Mg2Cu3Zn (P6_3/mmc) by r2SCAN meta-GGA => absolute value of the nuclear quadrupole coupling constant of copper 25.3 MHz, highest zero-field quadrupole resonance frequency of the Cu nuclei 13.2 MHz, Zn-site V_zz -4.74 ×10²¹ V/m², (V_xx − V_yy)/V_zz at the Zn site 0.00, absolute value of the nuclear quadrupole coupling constant of zinc 14.0 MHz, highest zero-field quadrupole resonance frequency of the Zn nuclei 4.20 MHz
Ti2CrIr2CuAl2 (P-4m2) by r2SCAN meta-GGA => absolute value of the nuclear quadrupole coupling constant of chromium 1.95 MHz, highest zero-field quadrupole resonance frequency of the Cr nuclei 1.03 MHz, Cu-site V_zz -1.06 ×10²¹ V/m², (V_xx − V_yy)/V_zz at the Cu site 0.06, absolute value of the nuclear quadrupole coupling constant of copper 5.62 MHz, highest zero-field quadrupole resonance frequency of the Cu nuclei 2.81 MHz
NaGaHfCl6 (P-31c) by r2SCAN+rVV10 => absolute value of the nuclear quadrupole coupling constant of gallium 0.828 MHz, highest zero-field quadrupole resonance frequency of the Ga nuclei 0.414 MHz, Hf-site V_zz -0.032 ×10²¹ V/m², (V_xx − V_yy)/V_zz at the Hf site 0.00, absolute value of the nuclear quadrupole coupling constant of hafnium 2.57 MHz, highest zero-field quadrupole resonance frequency of the Hf nuclei 0.551 MHz
Sr6CaH12 (R-3) by r2SCAN meta-GGA => absolute value of the nuclear quadrupole coupling constant of calcium 3.12 MHz, highest zero-field quadrupole resonance frequency of the Ca nuclei 0.669 MHz